At the r2SCAN level, Mg6AgAu (P-6m2) shows a colour CIELAB (L*) of 90, a colour CIELAB (a*) of 5, a colour CIELAB (b*) of 4 and a colour CIELAB (C*) of 6.
At the r2SCAN+rVV10 with HSE06 band edges level, a N atom occupying a Te lattice site in Cd₄Te₅Zn (R3m, #160) (site 3a at 0 0 0.95, in the growth that favours it most) shows a formation energy with Fermi level at valence band top (charge +1) of 4.04 eV, a formation energy with Fermi level at valence band top (charge 0) of 3.30 eV and a formation energy with Fermi level at valence band top (charge -1) of 3.37 eV.
At the r2SCAN + spin-orbit coupling level, CrGeNi (P6̄2m, #189) shows an orbital moments (spins along c, Ni) of 0.010 μB.
At the HSE06 with r2SCAN's spin-orbit shift level, In2Se3-oct on HfNCl shows a calculated lower sheet's gap of 3.373 eV and a calculated upper sheet's gap of 1.504 eV.
According to r2SCAN, Al₂Cu₂Sc (I4/mmm, #139) has a formation energy of -0.34 eV/atom.
At the r2SCAN + spin-orbit coupling level, Al₂H₃O₇V (C2/m, #12) shows a valence spin splitting of 0.00 meV, a valence spin splitting coefficient α of 0.00 eV Å, a conduction spin splitting of 0.00 meV and a conduction spin splitting coefficient α of 0.00 eV Å.
According to mBEEF, SiN2 (Pa-3) has an electron effective mass of 0.63 m_e.
At the r2SCAN level, AgCo₆Cu (Pmm2, #25) shows a magnetic moment of 1.42 μB/atom.
According to r2SCAN, Zr9C2N4 (P-3c1) has a mean Bader basin volume (Zr) of 15.7 Å³, a mean Bader basin volume (C) of 15.0 Å³ and a mean Bader basin volume (N) of 12.6 Å³.
According to r2SCAN, Ta3Rh4Cu (Pmma) has a plasma frequency of 3.23 eV, a rms Fermi velocity of 3.17 ×10⁵ m/s, a resistivity times mean free path of 16.2 ×10⁻¹⁶ Ω m², a lowest plasma frequency of 3.08 eV, a highest plasma frequency of 3.35 eV and a resistivity times mean free path along best axis of 15.0 ×10⁻¹⁶ Ω m².
According to r2SCAN, CN₂O₂TmY (P3m1, #156) has an electron density of states mass of 0.77 m_e, an effective density of conduction states at 300 K of 1.7e+19 per cm³, a distance to the next conduction band of 1.19 eV, a hole mass of 3.0 m_e, a hole density of states mass of 8.4 m_e and an effective density of valence states at 300 K of 6.1e+20 per cm³.
At the r2SCAN level, MgCdHg2Se4 (I-42m) (-1.6% uniaxial strain along [100]) shows a lowest optical phonon at the zone centre (negative if imaginary) of 21.85 cm⁻¹.
At the r2SCAN level, the (100) surface of Sr3GaO (Pm-3m) shows a surface energy of 0.58 J/m2.
At the r2SCAN level, Al₂FeRh₄Zn (P4/mmm, #123) shows an absorption of a small sphere in water (400 to 700 nm) of 12 μm²/μm³ and an absorption of a small sphere in water (700 to 1350 nm) of 4.9 μm²/μm³.
According to MACE-MPA-0 (machine-learned potential), ClO₄Rb (P4₂/nmc, #137) (remark: without LO-TO splitting) has a highest zone-center phonon of 1030 cm-1.
At the rVV10 level, Hf₂S₁₀Sn₃ (P3̄m1, #164) (+3.6% shear strain between [11-20] and [0001]) shows a lowest optical phonon at the zone centre (negative if imaginary) of 11.34 cm⁻¹.
According to r2SCAN, La₄Mg₃Zn (P4/mmm, #123) has a resistivity times mean free path along worst axis of 25.4 ×10⁻¹⁶ Ω m².
At the r2SCAN level, Cu₂NiTe₄ (Imma, #74) shows a magnetisation of 0.019 T and a spin polarisation at Fermi level of 9 %.
According to r2SCAN+rVV10, PrRbS₂ (R3̄m, #166) (at 600 K) has a frequency below which heat is carried (50%) of 53 cm-1 and a frequency below which heat is carried (90%) of 109 cm-1.
According to r2SCAN with HSE06 band edges, interstitial H in Y2WO6 (P212121) (in the growth that favours it most) has a formation energy with Fermi level at valence band top (charge +1) of -2.50 eV, a formation energy with Fermi level at valence band top (charge 0) of 1.59 eV and a formation energy with Fermi level at valence band top (charge -1) of 5.99 eV.
According to PBEsol, AgCuSnY₂ (Pm, #6) has a volume of 21.7 Å³/atom.
At the r2SCAN+rVV10 level, the (100) surface of Ti2Te3 (P21/m) (ending in Te over Ti) shows an outer atoms move out from slab middle (Te) of -0.01 Å.
According to PET-OMAD-S (machine-learned potential), Cu₂Ga₄In (C2/m, #12) (+1.5% biaxial strain in the (100) plane) has a volume of 17.1 Å³/atom.
According to r2SCAN, the (112) surface of Rh2FeSn (I4/mmm) (ending in Rh2FeSn over Rh2FeSn) has a work function of 4.61 eV.
According to r2SCAN + spin-orbit coupling, hole carriers in BeO₄Zn₃ (Pmn2₁, #31) has a highest power factor over relaxation time (300 K) of 12 ×10¹⁰ W/(m K² s), a highest power factor over relaxation time (600 K) of 32 ×10¹⁰ W/(m K² s) and a highest power factor over relaxation time (900 K) of 48 ×10¹⁰ W/(m K² s).
According to r2SCAN, BPt₆SiSr₂ (R3̄m, #166) has a states at the Fermi level per eV per atom of its element (Sr 4d) of 0.16, a states at the Fermi level per eV per atom of its element (Pt 5d) of 0.14, a states at the Fermi level per eV per atom of its element (Si 3p) of 0.18 and a states at the Fermi level per eV per atom of its element (B 2p) of 0.18.
At the r2SCAN+rVV10 with HSE06 band edges level, interstitial H in MgHgSn2As4 (I-4) (in the growth that favours it most) shows a formation energy with Fermi level in mid gap of 0.95 eV.
At the r2SCAN level, Co₂NiV (P4/mmm, #123) shows an absorption of a small sphere in water (400 to 700 nm) of 7.1 μm²/μm³ and an absorption of a small sphere in water (700 to 1350 nm) of 2.1 μm²/μm³.
According to r2SCAN, Au₂HoIn (Fm3̄m, #225) has a superconducting gap without 4f moments of 0.23 meV, a gap spread without 4f moments of 41 %, a London penetration depth without 4f moments of 39 nm, a coherence length without 4f moments of 510 nm, a Sommerfeld coefficient with phonon enhancement of 6.0 mJ/(K² mol of formula units) and a states of both spins at Fermi level of 0.38 per eV per atom.
According to r2SCAN, Cd₂F₉Rb₃Sr (P3̄m1, #164) has a volume of 18.4 Å³/atom.
According to HSE06+D3(BJ), the neutral O interstitial in Nb₂S₇TeW₂ (P3m1, #156) (36-atom cell, from the pure elements) (remark: doubtful: it includes the strain energy of another functional's geometry) has a formation energy of -2.28 eV.
According to r2SCAN, Ti3Fe2Ag (P4/mmm) has an elastic constant (C11) of 215 GPa, an elastic constant (C12) of 61.3 GPa, an elastic constant (C13) of 90.3 GPa, an elastic constant (C33) of 189 GPa, an elastic constant (C44) of 59.0 GPa and an elastic constant (C66) of 43.4 GPa.